r2SCAN+U shifted to the HSE06 gap predicts that Li₄CoCrO₆ (space group C2) has a n(0) of 2.30, an optical permittivity ε_opt of 5.28, a real refractive index (589 nm) of 2.46, an optical birefringence (λ → ∞) of 0.268, a Δn at 589 nm of 0.324 and a direct-transition absorption onset at α = 1 × 10⁴ cm⁻¹ of 2.41 eV.
r2SCAN+U predicts that Li₄GaCr₃O₈ (space group P2/m) has a hole eff. mass (a direction) of 3.6 m_e, an effective hole mass along the ab-plane normal of 20 m_e and a b-axis hole mass m_h,b of 32 m_e.
r²SCAN predicts that CaRu₂O₆ (space group P3̄1m) has a K_0 of 111 GPa.
r²SCAN gives ZrNiZn₁₁ (space group C2/m) an avg. Bader charge (Zr) of 1.48 e, an avg. Bader charge (Ni) of -0.46 e and an avg. Bader charge (Zn) of -0.09 e.
r²SCAN gives a (201̄) slab of Gd₂AlGe₂ (space group C2/c) (top layer Gd, then Ge) a scalar surface stress ½ Tr f (positive if tensile) of 0.8 N/m.
r²SCAN gives a (111) slab of half-Heusler LiMgSb (remark: may be polar) a surface formation energy of 0.56 J/m².
r²SCAN predicts that WCr₃B₂ (space group Fmm2) has a slope of ln(magnetic moment) vs. ln(volume) of 13.4 and a modulus of hydrostatic compression of 221 GPa.
r2SCAN+rVV10 predicts that a neutral Sn vacancy defect in Mg₄SnAs₄ (space group Pnma) (Sn-rich) has a defect formation energy of 2.59 eV.
HSE06 gives BaAg₂GeSSe₃ (space group Cm) (uniaxial [100] strain of -0.75%) a lattice parameter a of 8.367 Å, a cell length b of 10.06 Å, a c-axis length of 6.482 Å, a mass per unit volume of 5.496 g/cm³, a mean nearest-neighbour distance of 2.510 Å and a minimum first-shell distance around Ge of 2.213 Å.
r²SCAN predicts that Y₃RuO₇ (space group C222₁) has an E_hull of 0.0 meV per atom, a cohesive energy of 6.55 eV atom⁻¹ and a mass per unit volume of 5.61 g/cm³.
r2SCAN+rVV10 and r2SCAN gives SnH₅C₂PO₃ (space group Cc) (remark: signs depend on the cell's orientation) a piezoelectric stress constant (e31) of -0.29 C/m2, a piezoelectric stress constant (e32) of 0.00 C/m2, a piezoelectric stress constant (e33) of -0.42 C/m2 and a piezoelectric stress constant (e35) of 0.00 C/m2.
r²SCAN gives NiRh₂S₄ (space group Imma) an electric field gradient V_zz at Ni of -2.19 ×10²¹ V/m², an electric field gradient asymmetry η at the nickel nucleus of 0.47, a modulus of the nickel nuclear quadrupole coupling e²Qq/h of 8.58 MHz and a highest Ni NQR frequency of 4.44 MHz.
r²SCAN gives Ti4MnCo (space group P4/mmm) a mean Bader atomic volume of titanium of 13.6 Å³, a mean Bader atomic volume of manganese of 19.3 Å³ and a mean Bader atomic volume of cobalt of 17.8 Å³.
r²SCAN predicts that a (100) slab of NaAg₂AsO₄ (space group I4̄2m) (4.9 Å thick) has a CBM depth below vacuum of 3.48 eV.
r2SCAN+rVV10 predicts that TiV₂CN₂ (space group P3m1) (remark: doubtful: the cells may be in different spin or electronic states, so their differences needn't come from the stated change) has a DOS within ~0.2 eV of E_F of 0.464 states/eV per atom.
r2SCAN+rVV10 gives GaOF (space group Pmmn) a hole eff. mass (a direction) of 0.65 m_e and a b-axis hole mass m_h,b of 2.8 m_e.
r2SCAN with HSE06 band edges gives a Mg-on-Ge antisite in CaIrO3-type MgGeO₃ (remark: further charges may be stable) an emission FWHM at 300 K for electron capture in charge state -1 of 0.78 eV.
r2SCAN+rVV10 with HSE06 band edges gives interstitial Au in Au2O(SeO3)2 (space group Pba2) a trap level E_t − E_v (0/+) of 2.26 eV, a trap depth E_c − E_t (0/+) of 0.73 eV, a trap level E_t − E_v (-/0) of 2.68 eV and a trap depth E_c − E_t (-/0) of 0.32 eV.
r²SCAN predicts that a NbS/α-Ga₂O₃(0001) Schottky contact has an interface energy E_int of 0.41 J/m².
PET-OMAD-S (machine-learned potential) gives Li2Al2TeSe3 (space group C2) a G_VRH of 15.51 GPa, a Hill-averaged Young's modulus of 40.59 GPa, an ω_max(Γ) of the simulation cell of 369.1 cm-1, an energy relative to the composition-weighted average of LiAlSe₂ and LiAlTe₂ in their I4̄2d forms of 8.074 meV per atom, a Poisson's ratio ν_H in the Hill approximation of 0.308 and a longitudinal sound speed in the polycrystalline material of 3.902 km/s.
r2SCAN + SOC gives holes in La2Ti2SiO9 (space group C2/m) a Seebeck coefficient S at T = 600 K and doping concentration 1e+18 cm⁻³ of 771 μV/K, a Seebeck coefficient S at T = 600 K and doping concentration 1e+19 cm⁻³ of 573 μV/K, a Seebeck coefficient S at T = 600 K and doping concentration 1e+20 cm⁻³ of 375 μV/K and a Seebeck coefficient S at T = 600 K and doping concentration 1e+21 cm⁻³ of 183 μV/K.
r2SCAN+DMFT at 600 K with a fixed double counting predicts that Ta₃FeRu₄ (space group Pbam) (double counting: fixed, bands: r2scan, kelvin: 600) has a smaller of the magnetic-ion shares of the valence and conduction band edge states in DMFT, taken as 0 when no gap exists or a wide band sets it of 0.00 %.
vdW-DF-C09 gives HfTiVS₆ (space group P3m1) (in the unit cell of HfTiVSe₆) a net magnetic moment μ of 0.11 μB/atom.
r2SCAN+rVV10 gives AuTaWTe₅ (space group P2₁/m) a calculated energy band gap of 0.00 eV.
LDA gives Sc2IrNi3 (space group R-3m) a DOS within ~0.4 eV of E_F of 0.890 states/eV per atom.
r2SCAN+rVV10 predicts that Ba₂CdBiSb (space group Cmc2₁) has a hole eff. mass (a direction) of 0.16 m_e, a b-axis hole mass m_h,b of 0.63 m_e and a hole effective mass along [001] of 0.89 m_e.
r2SCAN+rVV10 gives ordered CdTe₀.₅Se₀.₂₅S₀.₂₅ (space group I4̄2m) (300 K) a lattice thermal conductivity κ_L in the a direction of 3.4 W/mK, a lattice thermal conductivity along [010] of 3.4 W/mK and a κ_ph ∥ c of 3.0 W/mK.
r²SCAN gives a (120) slab of FeCo₂B₃ (space group Pnma) a surface formation energy of 2.38 J/m².